Fr4SeS5 [Cm]
functional: PBEsol
remark: doubtful
relative permittivity ε<sub>r</sub> (electronic contribution, averaged over directions): 4.536
directionally averaged long-wavelength refractive index: 2.130

Ag<sub>2</sub>CaTe<sub>2</sub> [P-3m1]
functional: PBEsol
remark: doubtful
relative permittivity ε<sub>r</sub> (electronic contribution, averaged over directions): 9.909
directionally averaged long-wavelength refractive index: 3.148

wurtz-stannite copper zinc silicon sulfide
functional: r2SCAN+D3(BJ)-ATM
relative permittivity ε<sub>r</sub> (electronic contribution, averaged over directions): 6.695
directionally averaged long-wavelength refractive index: 2.587

LuNaAs<sub>2</sub>O<sub>6</sub> [R3]
functional: GAM
relative permittivity ε<sub>r</sub> (electronic contribution, averaged over directions): 5.072
directionally averaged long-wavelength refractive index: 2.252